DFT results

compound, space group, method, result
Ni4RhPt4, I4/mmm, r2SCAN, mean Ni Bader volume 10.2 Å³; mean Rh Bader volume 13.9 Å³; mean Pt Bader volume 16.2 Å³
Ca7Rh2Au2, Imm2, r2SCAN, mean Ca Bader volume 16.1 Å³; mean Rh Bader volume 45.7 Å³; mean Au Bader volume 44.0 Å³
Ca6Mg3Zn, "P2_1/m, monoclinic", r2SCAN, mean Ca Bader volume 19.7 Å³; mean Mg Bader volume 51.0 Å³; mean Zn Bader volume 50.4 Å³
Co5(TeO3)4Br2, C2/c, r2SCAN+U+rVV10, mean Co Bader volume 9.7 Å³; mean Te Bader volume 20.3 Å³; mean Br Bader volume 34.8 Å³; mean O Bader volume 13.1 Å³
Ag2GeF6 (silver hexafluorogermanate), "P2_1/c, monoclinic", r2SCAN, mean Ag Bader volume 18.2 Å³; mean Ge Bader volume 5.4 Å³; mean F Bader volume 13.0 Å³
Ni2Zn2Al, "Imma, orthorhombic", r2SCAN, mean Ni Bader volume 15.0 Å³; mean Zn Bader volume 14.4 Å³; mean Al Bader volume 7.5 Å³
Ca3Ag8Sn, "R3m, rhombohedral", r2SCAN, mean Ca Bader volume 14.8 Å³; mean Ag Bader volume 22.7 Å³; mean Sn Bader volume 29.8 Å³
W4Mo5, I4/mmm, r2SCAN, mean W Bader volume 16.5 Å³; mean Mo Bader volume 15.2 Å³
Ca2PdGe3, "P6/mmm, hexagonal", r2SCAN, mean Ca Bader volume 14.2 Å³; mean Pd Bader volume 26.4 Å³; mean Ge Bader volume 25.4 Å³
NbBr5 (niobium pentabromide), "P-1, triclinic", r2SCAN+rVV10, mean Nb Bader volume 12.3 Å³; mean Br Bader volume 34.3 Å³
Rb3ZnCl6, Cmc21, r2SCAN+rVV10, mean Rb Bader volume 28.6 Å³; mean Zn Bader volume 11.9 Å³; mean Cl Bader volume 34.6 Å³
Sr2SeS, P4/nmm, r2SCAN+rVV10, mean Sr Bader volume 19.2 Å³; mean Se Bader volume 39.9 Å³; mean S Bader volume 37.0 Å³
BaCuSn3, "I4mm, tetragonal", r2SCAN, mean Ba Bader volume 27.6 Å³; mean Cu Bader volume 18.6 Å³; mean Sn Bader volume 29.5 Å³
Y4Ru3Pd, "P4/mmm, tetragonal", r2SCAN, mean Y Bader volume 14.6 Å³; mean Ru Bader volume 25.5 Å³; mean Pd Bader volume 24.4 Å³
FeCl3F4, "P-1, triclinic", r2SCAN+U+rVV10, mean Fe Bader volume 7.3 Å³; mean Cl Bader volume 23.4 Å³; mean F Bader volume 14.8 Å³
Ru2Rh3Pt4, "C2/m, monoclinic", r2SCAN, mean Ru Bader volume 13.0 Å³; mean Rh Bader volume 13.5 Å³; mean Pt Bader volume 15.7 Å³
SrCdTc2O8, "I-4, tetragonal", r2SCAN, mean Sr Bader volume 15.5 Å³; mean Cd Bader volume 14.5 Å³; mean Tc Bader volume 10.7 Å³; mean O Bader volume 13.8 Å³
FrRaNbSe4, "P2_1/m, monoclinic", r2SCAN+rVV10, mean Fr Bader volume 44.0 Å³; mean Ra Bader volume 32.0 Å³; mean Nb Bader volume 15.6 Å³; mean Se Bader volume 40.4 Å³
Cs3OsN3, "P6_3/m, hexagonal", r2SCAN+rVV10, mean Cs Bader volume 36.9 Å³; mean Os Bader volume 22.6 Å³; mean N Bader volume 20.2 Å³
TaOI2Br, "C2/m, monoclinic", r2SCAN+rVV10, mean Ta Bader volume 12.1 Å³; mean O Bader volume 14.6 Å³; mean I Bader volume 42.1 Å³; mean Br Bader volume 35.2 Å³
Tb(HSeO3)(SeO3)·2H2O, P212121, r2SCAN+rVV10, mean Tb Bader volume 13.2 Å³; mean H Bader volume 1.7 Å³; mean Se Bader volume 16.3 Å³; mean O Bader volume 15.7 Å³
La2Pd6As, "C2/m, monoclinic", r2SCAN, mean La Bader volume 20.5 Å³; mean Pd Bader volume 18.8 Å³; mean As Bader volume 17.8 Å³
FeMo2S4, "C2/c, monoclinic", r2SCAN, mean Fe Bader volume 10.6 Å³; mean Mo Bader volume 12.7 Å³; mean S Bader volume 19.8 Å³
Sr2RhAu, "P2_1/m, monoclinic", r2SCAN, mean Sr Bader volume 20.7 Å³; mean Rh Bader volume 33.8 Å³; mean Au Bader volume 34.4 Å³
YSc8, "I4/mmm, tetragonal", r2SCAN, mean Y Bader volume 25.9 Å³; mean Sc Bader volume 25.1 Å³
Ba2LaCu3O7 (La-123), "P4mm, tetragonal", r2SCAN, mean Ba Bader volume 22.2 Å³; mean La Bader volume 17.0 Å³; mean Cu Bader volume 10.6 Å³; mean O Bader volume 12.3 Å³
Ta2SiTe4, P21/c, r2SCAN+rVV10, mean Ta Bader volume 14.9 Å³; mean Si Bader volume 15.9 Å³; mean Te Bader volume 33.6 Å³
Ag4Au5, I4/mmm, r2SCAN, mean Ag Bader volume 15.7 Å³; mean Au Bader volume 18.7 Å³
La7Co2In2, "Cmmm, orthorhombic", r2SCAN, mean La Bader volume 29.4 Å³; mean Co Bader volume 26.6 Å³; mean In Bader volume 42.5 Å³
Ni3Ga, "P6_3/mmc, hexagonal", r2SCAN, mean Ni Bader volume 11.1 Å³; mean Ga Bader volume 11.1 Å³
SrLaGa2, "P2_1/m, monoclinic", r2SCAN, mean Sr Bader volume 23.1 Å³; mean La Bader volume 27.5 Å³; mean Ga Bader volume 34.0 Å³
NbVO4, "C222_1, orthorhombic", r2SCAN+U, mean Nb Bader volume 9.0 Å³; mean V Bader volume 8.2 Å³; mean O Bader volume 14.0 Å³